Simulation summary

1. cadmium beryllium telluride CdBeTe2 (I-42d, #122), temperature: 300, mass of: Cd, mass: 200.6: Boltzmann equation in the hybrid HSE06, with Cd's mass set to 200.6 proportion of lattice thermal conductivity due to interband phonon tunnelling at 300 K (Boltzmann transport, HSE06, modified mass for one element) 1.00 %, 4ph share of the total scattering rate of heat-carrying phonons at 300 K (HSE06 phonon BTE, mass substitution on one element) 11.0 %, median mean free path for heat conduction at 300 K from the phonon Boltzmann equation with HSE06 and a modified mass for one element 209.2 nm, κ_L along a at 300 K (HSE06 BTE, one element's mass changed) 5.43 W/m·K, κ_L along b at 300 K (BTE, HSE06, one element's mass modified) 5.43 W/m·K, κ_ph parallel to c at 300 K from the Peierls–Boltzmann equation at the HSE06 level, with one element assigned a different mass 4.78 W/m·K